Calculated properties

r2SCAN+rVV10 with HSE06 band edges predicts that cubic Ca(100) deposited on trigonal CaZn2As2(10-11) (remark: this method failed a lab check: a barrier's change between two metals on one substrate) has a φBn of 0.685 eV and a φBp of 0.529 eV.
r2SCAN+rVV10 with HSE06 band edges gives tetragonal MoO2(101) deposited on rhombohedral CaPdF6(01-12) (remark: this method failed a lab check: a barrier's change between two metals on one substrate) a φBn of 1.22 eV and a φBp of 3.22 eV.
r2SCAN+rVV10 with HSE06 band edges predicts that phosphorene monolayer in contact with IrO2(110) (remark: the sheet didn't stay whole; this method failed a lab check: a barrier's change between two contacts, against spectra) has a φBn of 0.306 eV and a φBp of 1.21 eV.
r2SCAN+rVV10 with HSE06 band edges gives bcc Na(110) deposited on cubic TiPtGe(110) (remark: this method failed a lab check: a barrier's change between two metals on one substrate) a φBn of 1.22 eV and a φBp of 0.28 eV.
r2SCAN+rVV10 with HSE06 band edges predicts that fcc Co(111) deposited on hexagonal Si3N4(0001) (remark: this method failed a lab check: a barrier's change between two metals on one substrate) has a φBn of 4.27 eV and a φBp of 1.52 eV.
r2SCAN+rVV10 with HSE06 band edges predicts that tetragonal HfSiS(001) deposited on monoclinic Ca3V2O8(100) (remark: this method failed a lab check: a barrier's change between two metals on one substrate) has a φBn of 0.65 eV and a φBp of 4.35 eV.
r2SCAN+rVV10 with HSE06 band edges predicts that tetragonal MoO2(100) deposited on tetragonal CuAlS2(103) (remark: this method failed a lab check: a barrier's change between two metals on one substrate) has a φBn of 2.38 eV and a φBp of 0.756 eV.
r2SCAN+rVV10 with HSE06 band edges predicts that rutile-type SiO2(110) with a Sb(0001) overlayer has a φBn of 3.00 eV.
r2SCAN with HSE06 band edges predicts that ZrOs on SiGe(001) (remark: this method failed its lab check) has a φBn of 0.50 eV and a φBp of 0.53 eV.
r2SCAN+rVV10 with HSE06 band edges predicts that antimonene monolayer in contact with Ru(10-11) (remark: the sheet didn't stay whole; this method failed a lab check: a barrier's change between two contacts, against spectra) has a φBn of 0.972 eV and a φBp of 0.497 eV.
r2SCAN+rVV10 with HSE06 band edges predicts that cubic MgAg(100) deposited on X1-La2SiO5(100) (remark: this method failed a lab check: a barrier's change between two metals on one substrate) has a φBn of 1.43 eV and a φBp of 4.81 eV.
r2SCAN+rVV10 with HSE06 band edges gives CeO2(111) with an Ir(111) overlayer a φBn of 0.92 eV.
r2SCAN with HSE06 band edges predicts that a Ti5Ge3/c-BN(001) stack (remark: this method failed its lab check) has a φBn of 3.29 eV and a φBp of 2.50 eV.
r2SCAN+rVV10 with HSE06 band edges gives hexagonal ScB2(10-11) deposited on tetragonal CuBSe2(101) (remark: this method failed a lab check: a barrier's change between two metals on one substrate) a φBn of 1.56 eV and a φBp of 0.78 eV.
r2SCAN+rVV10 with HSE06 band edges gives L10 MnPt(101) deposited on rhombohedral ZnPtF6(01-12) (remark: this method failed a lab check: a barrier's change between two metals on one substrate) a φBn of 2.24 eV and a φBp of 2.03 eV.
r2SCAN with HSE06 band edges predicts that YCu5 on 4H-SiC(000-1) (remark: this method failed its lab check) has a φBn of 1.81 eV and a φBp of 1.32 eV.
r2SCAN+rVV10 with HSE06 band edges predicts that rock-salt NdS(100) deposited on TiO2(100) (P4_2/mnm) (remark: this method failed a lab check: a barrier's change between two metals on one substrate; 4f levels left out) has a φBn of 0.469 eV and a φBp of 2.91 eV.
r2SCAN with HSE06 band edges predicts that La on Cd2SeTe(110) (remark: this method failed a lab check: a barrier's change between two contacts on one III–V crystal; this method failed a lab check: a barrier's change between two nitrides or other such compounds on Si or Ge) has a φBn of -0.255 eV and a φBp of 1.35 eV.
r2SCAN with HSE06 band edges predicts that a HfSi2/Si(100) stack, with segregated Au (remark: this method failed its lab check) has a φBn of 0.52 eV and a φBp of 0.60 eV.
r2SCAN+rVV10 with HSE06 band edges gives α2-Ti3Al(10-10) deposited on rhombohedral RbNdSe2(0001) (remark: this method failed a lab check: a barrier's change between two metals on one substrate; 4f levels left out) a φBn of 2.45 eV and a φBp of 0.06 eV.
r2SCAN+rVV10 with HSE06 band edges predicts that Sr-terminated SrHfO3(010) with a Mo(110) overlayer has a φBn of 1.72 eV.
r2SCAN with HSE06 band edges predicts that a TiIr3/ZnO(000-1) stack (remark: this method failed its lab check) has a φBn of 0.56 eV and a φBp of 1.94 eV.
r2SCAN+rVV10 with HSE06 band edges predicts that rhombohedral Bi(01-12) deposited on orthorhombic Ag2GeS3(110) (remark: this method failed a lab check: a barrier's change between two metals on one substrate) has a φBn of 0.61 eV and a φBp of 1.01 eV.
r2SCAN+rVV10 with HSE06 band edges gives fcc Pb(110) deposited on orthorhombic Ca2Ge(100), lattice match 2 (remark: this method failed a lab check: a barrier's change between two metals on one substrate) a φBn of 0.375 eV and a φBp of 0.320 eV.
r2SCAN with HSE06 band edges predicts that a TaPt2/CdTe(001) stack (remark: this method failed its lab check) has a φBn of 0.29 eV and a φBp of 0.95 eV.
r2SCAN+rVV10 with HSE06 band edges predicts that WSSe monolayer (S side down) in contact with Tl(0001) (remark: this method failed a lab check: a barrier's change between two contacts, against spectra) has a φBn of 0.208 eV and a φBp of 1.72 eV.
r2SCAN with HSE06 band edges gives a TaNi2/O-terminated diamond(100) stack (remark: this method failed its lab check) a φBn of 3.65 eV and a φBp of 1.64 eV.
r2SCAN+rVV10 with HSE06 band edges gives CaTiO3(100) with a TiAl(101) overlayer a φBn of 0.0131 eV.
r2SCAN with hybrid band edges gives Ge covered by amorphous Sc0.7Zr0.3ON0.43 (remark: a learned potential made the glass; this method failed its lab check) a ΔEc (insulator relative to the semiconductor) of 1.889 eV and a ΔEv (semiconductor relative to the insulator) of 1.379 eV.
r2SCAN+rVV10 with HSE06 band edges predicts that rutile RuO2(100) deposited on cubic C(110) (remark: this method failed a lab check: a barrier's change between two metals on one substrate) has a φBn of 4.25 eV and a φBp of 1.05 eV.
r2SCAN+rVV10 with HSE06 band edges predicts that Os(0001) on ZrO2(111) (baddeleyite structure) has a φBn of 1.76 eV.
r2SCAN with HSE06 band edges predicts that an Au3In/AlN(10-10) stack (remark: this method failed its lab check) has a φBn of 2.99 eV and a φBp of 2.61 eV.